Computed values

Task: estimate the PET-OMat-S (machine-learned potential) result for tetragonal RbNaCuBr₄ (rubidium sodium copper bromide) (I-4m2, tetragonal).
Answer: volume of the unit cell (Z = 2) 534.5 Å³

Q: What does r²SCAN give for hexagonal CsZnSb (cesium zinc antimonide) (P6₃/mmc, hexagonal)?
A: The volume of the unit cell (Z = 2) is 219.3 Å³ and the volume per atom is 36.55 Å³.